Computed values

Within DFT (r2SCAN), 3R-calcium digermanide is found to have a linear strain along a (%) per 1% increase in volume of 0.34 and a percent change in lattice parameter c per 1% change in volume of 0.32.

Ba2SiS4 (barium thiosilicate) in Pnma, orthorhombic was studied in r2SCAN+rVV10, where its linear strain along a (%) per 1% increase in volume equals 0.17, its relative change in lattice constant b (%) for a volume expansion of 1% equals 0.29 and its percent change in lattice parameter c per 1% change in volume equals 0.54.

EuZn2Ge2 in P4/nmm, tetragonal was studied in DFT (r2SCAN), where its linear strain along a (%) per 1% increase in volume equals 0.35 and its percent change in lattice parameter c per 1% change in volume equals 0.30.

ordered Hf0.5Ti0.5O2 in P2/c, monoclinic was studied in DFT (r2SCAN), where its linear strain along a (%) per 1% increase in volume equals 0.13, its relative change in lattice constant b (%) for a volume expansion of 1% equals 0.75 and its percent change in lattice parameter c per 1% change in volume equals 0.08.

Hf5Ga2C3 in R-3m, rhombohedral was studied in DFT (r2SCAN), where its linear strain along a (%) per 1% increase in volume equals 0.30 and its percent change in lattice parameter c per 1% change in volume equals 0.39.

CaCu2O2 in I41/amd, tetragonal was studied in DFT (r2SCAN), where its linear strain along a (%) per 1% increase in volume equals 0.54 and its percent change in lattice parameter c per 1% change in volume equals -0.08.

MnCrAsO6 in P42nm, tetragonal was studied in r2SCAN+U, where its linear strain along a (%) per 1% increase in volume equals 0.38 and its percent change in lattice parameter c per 1% change in volume equals 0.24.

Within DFT (r2SCAN), L10 CoNi is found to have a linear strain along a (%) per 1% increase in volume of 0.33 and a percent change in lattice parameter c per 1% change in volume of 0.35.

monoclinic Sr2ScSbO6 was studied in DFT (r2SCAN), where its linear strain along a (%) per 1% increase in volume equals 0.31, its relative change in lattice constant b (%) for a volume expansion of 1% equals 0.35 and its percent change in lattice parameter c per 1% change in volume equals 0.33.

SiAsTe3 in R-3, rhombohedral was studied in r2SCAN+rVV10, where its linear strain along a (%) per 1% increase in volume equals 0.14 and its percent change in lattice parameter c per 1% change in volume equals 0.72.

Within DFT (r2SCAN), zincospiroffite (Zn2Te3O8) is found to have a linear strain along a (%) per 1% increase in volume of 0.38, a relative change in lattice constant b (%) for a volume expansion of 1% of 0.21 and a percent change in lattice parameter c per 1% change in volume of 0.44.

dhcp La in P63/mmc was studied in DFT (r2SCAN), where its linear strain along a (%) per 1% increase in volume equals 0.32 and its percent change in lattice parameter c per 1% change in volume equals 0.35.

Mg8ZnN6 in P63/mcm was studied in DFT (r2SCAN), where its linear strain along a (%) per 1% increase in volume equals 0.30 and its percent change in lattice parameter c per 1% change in volume equals 0.39.

GaTaO4 (gallium tantalate) in Cmmm, orthorhombic was studied in DFT (r2SCAN), where its linear strain along a (%) per 1% increase in volume equals 0.28, its relative change in lattice constant b (%) for a volume expansion of 1% equals 0.59 and its percent change in lattice parameter c per 1% change in volume equals 0.13.

Within DFT (r2SCAN), tetragonal copper manganese arsenide is found to have a linear strain along a (%) per 1% increase in volume of 0.44 and a percent change in lattice parameter c per 1% change in volume of 0.12.

InSiS3 in P-31m, trigonal was studied in r2SCAN+rVV10, where its linear strain along a (%) per 1% increase in volume equals 0.11 and its percent change in lattice parameter c per 1% change in volume equals 0.77.

Within DFT (r2SCAN), MgSiAsP in I212121, orthorhombic is found to have a linear strain along a (%) per 1% increase in volume of 0.25, a relative change in lattice constant b (%) for a volume expansion of 1% of 0.25 and a percent change in lattice parameter c per 1% change in volume of 0.50.

Within DFT (r2SCAN), BaCu2Ga in R-3m, rhombohedral is found to have a linear strain along a (%) per 1% increase in volume of 0.26 and a percent change in lattice parameter c per 1% change in volume of 0.48.

CaIrO3 in Cmcm was studied in DFT (r2SCAN), where its linear strain along a (%) per 1% increase in volume equals 0.26, its relative change in lattice constant b (%) for a volume expansion of 1% equals 0.49 and its percent change in lattice parameter c per 1% change in volume equals 0.25.